At the DFT (LDA) level, Mg2Cd3S5 [Imm2] (+2% biaxial strain in the (100) plane) shows a theoretical min. direct gap of 1.274 eV.

According to DFT (LDA), IrPS [P2_13] (under uniaxial strain of +3.6% in the [001] direction) has a theoretical min. direct gap of 2.143 eV.

According to AK13, AuRbS2O8 [P-1] has a theoretical min. direct gap of 2.423 eV.

At the HSE06+D3 level, C5H4N2O3S2 [P-1] shows a theoretical min. direct gap of 3.456 eV.

At the DD-r²SCANH level, Al3PAs2 [P3m1] (+2.4% biaxial strain in (0001), no Poisson relaxation) shows a theoretical min. direct gap of 2.866 eV.

At the HSE06+D3(BJ) level, Mo3WS8 (molybdenum tungsten sulfide) [Imm2] shows a theoretical min. direct gap of 2.012 eV and a hole eff. mass (directional harmonic avg.) of 0.668 m_e.

At the evGW0@r²SCAN level, AgGaSe2 (silver gallium selenide) [P-4m2] ([110] axis strained by +2.4%, remaining dimensions unchanged) shows a theoretical min. direct gap of 0.765 eV. When unstrained AgGaSe2 (I-42d) is measured, the band gap is 1.83 eV.

According to PBEsol+U, ZnSe (zinc selenide) (under uniaxial strain of -3% in the [111] direction) has a theoretical min. direct gap of 1.248 eV. In experiments on unstrained ZnSe (cubic, F-43m), the band gap is 2.6 eV.

According to DD-r²SCANH, C6Cl4S4 [P2_1/c] (under uniaxial strain of +1.2% in the [001] direction) has a theoretical min. direct gap of 3.214 eV.

According to DFT-HSE06, Ga3Al2As5 [I-4m2] (+1.5% uniaxial strain along [100]) (remark: doubtful: the k-mesh, or the interpolation on it, may be too coarse) has a theoretical min. direct gap of 1.713 eV. Experimentally, Al0.40Ga0.60As (alloy, F-43m) has a band gap of 1.92 eV (film, 296 K, band-edge photoluminescence peak energy, composition by AES).

At the DD-r²SCANH level, HfOSe [P4/nmm] (-0.75% (110) biaxial strain) shows a theoretical min. direct gap of 1.671 eV.

According to DFT (LDA), BaSnWO6 (barium tin tungsten oxide) [P312] (at the lattice parameters of SrSnWO6) has a theoretical min. direct gap of 2.267 eV.

At the DFT (LDA) level, K2AgBr7 (potassium silver bromide) [I4/mmm] (remark: doubtful: the gap is so narrow that the bands may be crossed or inverted) shows a theoretical min. direct gap of 0.107 eV.

At the HSE06@PBE level, LiNO3 [R-3c] shows a theoretical min. direct gap of 5.587 eV.

At the DFT-r2SCAN level, a (010)-oriented surface of Zr2N2O [C2/m] (thickness t = 4.3 Å) shows a theoretical min. direct gap of 2.737 eV.

At the DFT-HSE06 level, a (001)-oriented surface of Al2MgGeO6 [C2/c] (thickness t = 10.0 Å) shows a theoretical min. direct gap of 4.447 eV.

According to DFT-r2SCAN, TaRuBi intermetallic [F-43m] has a theoretical min. direct gap of 1.188 eV.

According to MN12-SX, TaNbI6Br2 [C2] has a theoretical min. direct gap of 1.085 eV.

At the HSE12s level, γ-Si3N4 [Fd-3m] shows a theoretical min. direct gap of 4.948 eV. In experiments on it, the band gap is 4.8 eV (c (cubic)).

According to PBEsol+U, ZrAuPO5 [C2/c] has a theoretical min. direct gap of 2.471 eV.

At the DFT-HSE06 level, γ-P3N5 ([100] axis strained by -3%, remaining dimensions unchanged) shows a theoretical min. direct gap of 4.883 eV.

According to GW (G0W0 from r²SCAN), a (100)-oriented surface of CsNaHgTe2 (cesium sodium mercury telluride) [I-4m2] (thickness t = 7.1 Å) has a theoretical min. direct gap of 2.209 eV.

At the rVV10 level, C12H16NiO2Se8 [P-1] shows a theoretical min. direct gap of 0.286 eV.

According to WC, ZnGa2SeSTe2 [P1] (-3% biaxial strain in the (100) plane) has a theoretical min. direct gap of 1.215 eV.

At the GW (G0W0 from PBEsol) level, LiMgP (lithium magnesium phosphide) [R-3m] shows a theoretical min. direct gap of 2.981 eV.

At the DFT-PBEsol level, GeN [Pnnm] shows a theoretical min. direct gap of 0.961 eV.

At the DFT-HSE06 level, Al4Ga2P3Sb3 [P-4m2] (P-4m2-ordered, unlike-pair fraction 44%) shows a theoretical min. direct gap of 1.138 eV and an energy difference ΔE with respect to the P-4m2 arrangement having 22% dissimilar-atom pairs of 0.607 meV/atom.

According to GW (G0W0 from HSE06), Ga2Cu2Se3S [C2] (pressure: 4 GPa) has a theoretical min. direct gap of 1.765 eV. Experimentally, CuGaS0.5Se1.5 (alloy, I-42d) at ambient pressure has an optical gap of 1.67 eV (absorption).

According to HSEsol, Ba2YAgO4 [P4/mmm] (at 20 GPa) has a theoretical min. direct gap of 2.479 eV.

At the DFT-PBEsol level, YSc2AlN4 (yttrium scandium aluminum nitride) [Pmmm] shows a theoretical min. direct gap of 0.233 eV.

According to DFT-PBEsol, Rb2SeO2F4 [I4/mmm] has a theoretical min. direct gap of 3.068 eV.

At the N12-SX level, IrSnSe [P21/c] shows a theoretical min. direct gap of 1.515 eV.